Calculated properties

According to PBEsol, with HSE06's band energies, Al<sub>5</sub>C<sub>3</sub>N in P6<sub>3</sub>/mmc has an acoustic phonon contribution to electron resistivity (to the nearest 5%) of 5 %, an electron momentum scattering time of 57 fs, a magnitude of the Seebeck coefficient at an electron concentration of 10¹⁸ cm⁻³ in that model of 410 μV/K, an n-type density-of-states effective mass from HSE06 bands of 0.82 m_0 and a weighted electron mobility μ(m*<sub>DOS</sub>/m<sub>e</sub>)^(3/2) of 200 cm²/(V s).
According to PBEsol, with HSE06's band energies, WMoSe4 in P-6m2 (carriers: electrons) has an acoustic phonon contribution to electron resistivity (to the nearest 5%) of 30 % and an n-type density-of-states effective mass from HSE06 bands of 1.38 m_0.
According to PBEsol, with HSE06's band energies, ZnGa<sub>2</sub>GeN<sub>4</sub> in I-42m has an acoustic phonon contribution to electron resistivity (to the nearest 5%) of 5 %, an electron momentum scattering time of 190 fs, a μ<sub>e</sub> (best axis, full e–ph matrix elements) of 1600 cm²/(V s), a magnitude of the Seebeck coefficient at an electron concentration of 10¹⁸ cm⁻³ in that model of 240 μV/K, an n-type density-of-states effective mass from HSE06 bands of 0.20 m_0 and a μ<sub>n</sub> in the basal plane of a hexagonal, trigonal or tetragonal structure of 1600 cm²/(V s).
According to PBEsol, with HSE06's band energies, TbBiSe<sub>3</sub> in R3m has an acoustic phonon contribution to electron resistivity (to the nearest 5%) of 10 %, an electron momentum scattering time of 20 fs, a μ<sub>e</sub> (best axis, full e–ph matrix elements) of 130 cm²/(V s), a magnitude of the Seebeck coefficient at an electron concentration of 10¹⁸ cm⁻³ in that model of 350 μV/K, an n-type density-of-states effective mass from HSE06 bands of 0.38 m_0 and a μ<sub>n</sub> in the basal plane of a hexagonal, trigonal or tetragonal structure of 130 cm²/(V s).